Q: What does optB88-vdW give for wurtz-stannite AgCd₂GaS₄?
A: The volume of the unit cell is 382.1 Å³, the number of atoms in the cell is 16 and the volume per atom is 23.88 Å³.

Q: What does GGA-PBEsol give for TlBiS₂ (space group R3m, rhombohedral)?
A: The unit cell volume (hexagonal axes) is 317.0 Å³, the number of atoms in the cell is 12 and the volume per atom is 26.42 Å³.

Q: What does GGA-PBE give for CoNiSi₄ (space group R-3m, rhombohedral)?
A: The volume of the conventional unit cell (hexagonal axes, Z = 3) is 233.8 Å³.

Q: What does r2SCAN+rVV10 give for Na₂SiSe₄ (space group C2/m, monoclinic)?
A: The unit cell volume (Z = 4) is 735.0 Å³ and the volume per atom is 26.25 Å³.

Task: estimate the GGA-PBE result for GaBP₂ (space group P-4m2, tetragonal).
Answer: unit cell volume (Z = 2) 127.2 Å³

Task: estimate the GGA-PBEsol result for NaNCO (space group R3m, rhombohedral).
Answer: unit-cell volume (hexagonal axes) 169.6 Å³ and number of formula units Z 3

Q: What does r2SCAN+rVV10 give for LiGa₃As₂Se₂ (space group P-4m2, tetragonal)?
A: The cell volume V (8 atoms) is 181.4 Å³ and the volume per atom is 22.68 Å³.

Task: estimate the PBE+D3(BJ) result for H₂TaBiS₆ (space group R3, rhombohedral).
Answer: volume of the conventional unit cell (hexagonal axes, 30 atoms) 517.6 Å³

Q: What does PBE+D3(BJ) give for AuInCl₄ (space group R-3m, rhombohedral)?
A: The conventional cell volume (hexagonal axes, 36 atoms) is 879.1 Å³.

Q: What does r²SCAN give for Ba₅(BO₃)₃(CN) (space group C222₁, orthorhombic)?
A: The volume of the conventional unit cell is 1238 Å³ and the number of atoms in the cell is 76.

Task: estimate the HSE result for Mg₂Sc₂Ti₂O₉ (space group P-3c1, trigonal).
Answer: volume of the conventional unit cell 321.9 Å³, number of atoms in the cell 30 and volume per atom 10.73 Å³

Q: What does SevenNet-l3i5 (machine-learned potential) give for CeMg2Si2-type BaPd₂As₂?
A: The volume of the conventional unit cell is 116.5 Å³ and the number of formula units Z is 1.

Task: estimate the r2SCAN+rVV10 result for Mg₂CdAs₂ (space group P-3m1, trigonal).
Answer: unit cell volume 108.8 Å³ and number of formula units Z 1

Task: estimate the r2SCAN+rVV10 result for Zn₃HfS₅ (space group P3m1, trigonal).
Answer: unit cell volume 185.2 Å³ and number of atoms in the cell 9

Q: What does r2SCAN+D3(BJ)-ATM give for C₃H₇NO₂ (space group P-1, triclinic)?
A: The unit cell volume is 233.1 Å³, the number of atoms in the cell is 26 and the volume per atom is 8.964 Å³.

Task: estimate the r2SCAN+rVV10 result for Ga₄SnTeSe₄ (space group R3m, rhombohedral).
Answer: unit cell volume (hexagonal axes, 30 atoms) 813.0 Å³